formula  space group  theory  result
trigonal RaPbSn  P3m1  r²SCAN  hole effective mass in the ab plane 0.076 m_0; m*h,∥c 0.23 m_0
triclinic C14H24CuN2O10S4  P-1  r²SCAN+rVV10  b-axis hole mass mh,b 6.2 m_0; hole effective mass mh* at 13° to the [10−1] axis 44 m_0
orthorhombic RbK2GaAs2  Ibam  r²SCAN+rVV10  m*h,∥c 0.91 m_0; m*h,a 1.0 m_0; b-axis hole mass mh,b 8.4 m_0
orthorhombic SbO2F  Pnna  r²SCAN  b-axis hole mass mh,b 2.0 m_0; m*h,∥c 3.8 m_0; m*h,a 8.6 m_0
CsZn2TlSb2  P-3m1  r²SCAN+rVV10  hole effective mass in the ab plane 0.77 m_0; m*h,∥c 0.20 m_0
ScAlIrO6  P-31c  r²SCAN  hole effective mass in the ab plane 12 m_0; m*h,∥c 7.5 m_0
trigonal NaLi2LaP2  P-3m1  r²SCAN  hole effective mass in the ab plane 1.8 m_0; m*h,∥c 0.26 m_0
monoclinic C8H7N3OS  P2_1/c  r²SCAN+rVV10  b-axis hole mass mh,b 1.7 m_0; m*h,a 14 m_0
monoclinic In2Nb3Cl9  C2/m  r²SCAN  hole effective mass mh* at 4° to the [101] axis 1.9 m_0; b-axis hole mass mh,b 2.2 m_0; hole effective mass mh* at 14° to the [10−1] axis 5.4 m_0
trigonal KAgTcBr6  P-31c  r²SCAN+rVV10  hole effective mass in the ab plane 23 m_0
Cu3(SeO3)2Cl2  C2/m  r²SCAN+rVV10  hole effective mass mh* at 14° to the [10−1] axis 2.4 m_0; hole effective mass mh* at 3° to the [101] axis 4.4 m_0; b-axis hole mass mh,b 14 m_0
monoclinic TaVRu2Sb2  Pm  r²SCAN  effective hole mass along a direction tilted 12° from the c axis 0.75 m_0; effective mass of holes at 12° to the bc-plane normal 0.77 m_0; b-axis hole mass mh,b 0.80 m_0